DFT results

Within r2SCAN, Zr2AlSi (space group Amm2) is found to have an average volume per atom of 18.8 Å^3/atom.
triclinic C$_{12}$H$_{11}$N$_3$O$_7$ (space group P$\bar{1}$) was studied in r2SCAN+rVV10, where its average volume per atom equals 9.5 Å^3/atom.